## glassy Al₂O₃, point defect As_O, site-averaged, EF at the VBM, relative to black As and molecular O₂
DFT (r2SCAN) results
remark: the same calculation in HSE06 failed its lab check; a learned potential made the glass
formation energy E^f[X^q] at q = +1: 5.06 eV
formation energy E^f[X^q] at q = 0: 7.17 eV
formation energy E^f[X^q] at q = -1: 9.62 eV

## Mg3HgO4 (Cmmm)
DFT (r2SCAN) results
ratio of bulk modulus to shear modulus: 2.41
speed of sound (longitudinal): 6.05 km s⁻¹
transverse speed of sound: 3.13 km s⁻¹
average sound velocity: 3.50 km s⁻¹
θD: 472 K
minimum lattice thermal conductivity: 1.4 W m-1 K-1

## quartz (SiO₂) (P3₂21), C_O-As_Si pair
PBE0 results
remark: As_Si–C_O can rearrange into a lower defect
ε(0/-) − Ev: 5.66 eV

## K3PaO4 (Cmmm)
DFT (r2SCAN) results
average electron effective mass: 6.90 m₀

## Ba₃GdScS₆ (R3̄c)
r²SCAN+rVV10 results
electron effective mass in the ab plane: 8.6 m₀
me*[001]: 0.38 m₀

## Ca₃Ru (P3̄m1)
DFT (r2SCAN) results
maximum magnetic moment on an individual atom: 0.06 μB
saturation magnetisation μ_0M_s: 0.00 T
magnitude of the spin polarization at the Fermi level: 0.00 %

## cinnabar-type HgSe
r²SCAN+rVV10 results
computed minimum direct band gap: 1.08 eV
lab value: HgSe (F-43m): band gap = 0.0 eV (zero-gap material)

## Hf₂Pd₂InBi (I4̄2d), (101) face, outermost layer half a plane of Pd, subsurface HfBi, Pd and HfIn
DFT (r2SCAN) results
surface relaxation Δz of the outer Pd atoms (relative to the slab center, outward positive): -0.22 angstrom

## Rb2NaMoOF5 (Fmm2)
r²SCAN+U results
total magnetic moment per atom: 0.0 Bohr magnetons per atom

## Ta₆Cu₈Be₁₅ (Fm3̄m)
DFT (r2SCAN) results
position of the reflectivity dip: 470 nm
reflectance at the dip minimum: 49 %

## Li₂W₂O₇ (P1̄), point defect S_O, 2i site, fractional coordinates 0.08, 0.71, 0.87, growth regime where this defect forms most readily
r²SCAN with HSE06 band edges results
remark: further charges may be stable
formation energy at the VBM for charge state +4: -6.28 eV
formation energy at the VBM for charge state +3: -4.30 eV
formation energy at the VBM for charge state +2: -2.64 eV
formation energy at the VBM for charge state 0: 1.08 eV

## Bi₃(TeO₆)(BO₃) (P6₃)
r²SCAN shifted to the HSE06 gap results
ordinary index no at 589 nm (E ⊥ c): 2.20
refractive index at 589 nm for light polarized along c: 2.22

## WC-type RuB
BLYP results
average volume per atom: 11 Å^3/atom

## HfNbSe₄ (P2/m)
r²SCAN+rVV10 results
ρ × λ (worst axis): 177 ×10⁻¹⁶ Ω m²

## KLiCd₃O₄ (Cm)
DFT (r2SCAN) results
average volume per atom: 15 Å^3/atom

## Rb₂NaAmBr₆ (Fm3̄m)
hybrid DFT (HSE06) results
computed minimum direct band gap: 2.64 eV